First-principles data

germanium containing 10^18 cadmium atoms per cm³ and grown at 900 °C / VASP (PBEsol) / log₁₀ of the hole density in cm⁻³: 18.82 / common logarithm of the solubility per cubic centimeter: 18.97 / thermodynamic supersaturation: -0.254 eV
magnesium-doped GaSb with a dopant concentration of 10^20.05 cm⁻³, annealed at 400 °C after growth at 700 °C, an anion share of 0.7 and a hydrogen partial pressure of 10^−1 bar / VASP (PBEsol with hybrid band edges) / log₁₀ of the hole density in cm⁻³: 19.88 / acceptor binding energy: 0.0102 eV / compensating charge density (log10 of the value in cm⁻³): 19.12 / common logarithm of the solubility per cubic centimeter: 19.48 / thermodynamic supersaturation: 0.194 eV
CdTe with 50% ZnTe, doped with 10^16.8 cm⁻³ P, grown at 1000 °C with anion share 0.15 and 10^0 bar of hydrogen, annealed at 400 °C / VASP (PBEsol with hybrid band edges) / log₁₀ of the hole density in cm⁻³: 17.05 / compensating charge density (log10 of the value in cm⁻³): 15.8 / thermodynamic supersaturation: -1.07 eV
10^18.8 cm⁻³ Na-doped SnO from growth at 500 °C and anion share 1 / HSE (33% exact exchange) defect energies in mass action / log₁₀ of the hole density in cm⁻³: 18.68 / compensating charge density (log10 of the value in cm⁻³): 13.19 / thermodynamic supersaturation: -0.103 eV
4H-SiC with aluminum doping of 10^20 cm⁻³ for a growth temperature of 1400 °C and an anion share of 1 / VASP (PBEsol) / log₁₀ of the hole density in cm⁻³: 19.40 / acceptor binding energy: 0.160 eV / compensating charge density (log10 of the value in cm⁻³): 15.36 / thermodynamic supersaturation: 0.100 eV
4H-SiC with gallium doping of 10^17.4 cm⁻³ for a growth temperature of 1400 °C and an anion share of 1 / VASP (PBEsol with hybrid band edges) / log₁₀ of the hole density in cm⁻³: 14.67 / compensating charge density (log10 of the value in cm⁻³): 12.19 / thermodynamic supersaturation: -0.253 eV
tantalum-doped WS2 with a dopant concentration of 10^20.7 cm⁻³, annealed at 425 °C after growth at 800 °C, an anion share of 0.7 and a hydrogen partial pressure of 10^−3.5 bar / VASP (PBEsol) (remark: hydrogen from H2 or its compound with the anion, whichever gives it the lower chemical potential) / log₁₀ of the hole density in cm⁻³: 20.70 / thermodynamic supersaturation: -0.0790 eV
GaAs, doped with 10^17.05 cm⁻³ Mg, grown at 800 °C with anion share 0.7 and 10^−4 bar of hydrogen, annealed at 600 °C / VASP (PBEsol) / log₁₀ of the hole density in cm⁻³: 17.05 / acceptor binding energy: 0.0202 eV / compensating charge density (log10 of the value in cm⁻³): 14.55 / thermodynamic supersaturation: -0.770 eV